DFT results

Calculations on Li2Ag4(CO3)3 (space group P1) with r2SCAN+D4 yield a magnetic moment of 0.00 μB/formula unit.

With r2SCAN, we obtain for Cr3Mn3In2 (space group P4mm) (remark: the magnetic order is undecided) a net moment of 0.46 μB/formula unit.

With r2SCAN, we obtain for BaGa5Si3 (space group Pmm2, no. 25) a magnetic moment of 0.00 μB/formula unit.

Calculations on Ta4Ir5Ga (space group C2/m, no. 12) with r2SCAN yield a magnetic moment of 0.00 μB/formula unit.

Calculations on HfPtMn (space group I4mm, no. 107) with PBEsol+SOC yield a net magnetic moment of 0.00 μB/formula unit.

With r2SCAN, we obtain for Ir3Ge7-type trimolybdenum heptaantimonide a magnetic moment of 0.00 μB/formula unit.

With LDA, we obtain for L12 PtFe3 (space group Pm-3m) a net moment per formula unit of 7.30 μB.

With r2SCAN+rVV10, we obtain for cobalt monoboride (space group Pnma, no. 62) a magnetic moment per formula unit of 0.00 μB.

Calculations on AgZnAsS4 (space group I-4, no. 82) with r2SCAN yield a magnetic moment of 0.00 μB per formula unit.

With r2SCAN, we obtain for silver metaniobate (space group R3c, no. 161) a net magnetic moment of 0.00 μB per formula unit.

Calculations on SrMgZnTe (space group F-43m, no. 216) with r2SCAN+rVV10 (remark: the magnetic order is undecided) yield a total spin moment of 0.5 μB/formula unit.

Calculations on La2YMn4Sn4 (space group Immm) with MS0 (remark: not the ground state) yield a total spin moment of 15.79 μB/formula unit.

With r2SCAN, we obtain for RbLi(NO3)2 (space group P-4m2, no. 115) a total spin moment per formula unit of 0.00 μB.

With r2SCAN+rVV10, we obtain for GaGeO2(AsO4) (space group C2, no. 5) a net moment per formula unit of 0.00 μB.

With r2SCAN+rVV10, we obtain for Hg2SnS4 (space group P-42m, no. 111) a magnetic moment per formula unit of 0.00 μB.

With r2SCAN+D4, we obtain for C3H2N2S (space group P1) a total magnetic moment per formula unit of 0.00 μB.